Calculated properties

| crystal | symmetry | functional | result |
|---|---|---|---|
| MgZr6N | P-1 | r²SCAN | zirconium 4d density of states at the Fermi energy per eV per zirconium atom 0.84; nitrogen 2p density of states at the Fermi energy per eV per nitrogen atom 0.067 |
| YSc₅Pd₆ intermetallic | Cmmm | r²SCAN | yttrium 4d density of states at the Fermi energy per eV per yttrium atom 0.63; scandium 3d density of states at the Fermi energy per eV per scandium atom 0.70; palladium 4d density of states at the Fermi energy per eV per palladium atom 0.18 |